First-principles data

DFT (r2SCAN) predicts that Cs3CuF5 (C2/c) has a unit cell volume of 814.0 Å³, a number of formula units Z of 4 and a volume per atom of 22.61 Å³.
DFT (r2SCAN) gives SrZnRhSn2 (P4/nmm) a cell volume (Z = 2) of 233.0 Å³.
r2SCANh predicts that Mg₂VN₃ (#36) has a volume of the unit cell (Z = 4) of 285.8 Å³ and a volume per atom of 11.91 Å³.
SevenNet-l3i5 (machine-learned potential) gives Nb₃Fe₂Ni (#139) a unit-cell volume of 350.0 Å³ and a number of atoms in the cell of 24.
DFT (r2SCAN) predicts that Sc₂SbAs (#194) has a unit cell volume of 184.2 Å³ and a number of formula units Z of 2.
DFT (LDA) gives MnNi₅ (#187) a volume of the unit cell (6 atoms) of 60.25 Å³ and a volume per atom of 10.04 Å³.
PET-OMat-S (machine-learned potential) predicts that isoferroplatinum (FePt₃) has a volume of the unit cell of 59.62 Å³ and a number of atoms in the cell of 4.
DFT-PBEsol predicts that Pb₃Sn₃S₂Se₄ (#164) has a cell volume of 316.8 Å³, a number of atoms in the cell of 12 and a volume per atom of 26.40 Å³.
r2SCAN+rVV10 gives CaLaSe₂ (#141) a unit cell volume of 432.2 Å³ and a number of atoms in the cell of 16.
SevenNet-l3i5 (machine-learned potential) predicts that CaScAl₄ (#51) has a unit cell volume (Z = 2) of 237.2 Å³.
AM05 predicts that ordered Ta₀.₅Nb₀.₅Ru (#123) has a conventional cell volume of 61.93 Å³, a number of atoms in the cell of 4 and a volume per atom of 15.48 Å³.
r2SCAN+U gives Mn₂OF₃ (#38) a conventional cell volume (Z = 8) of 576.5 Å³.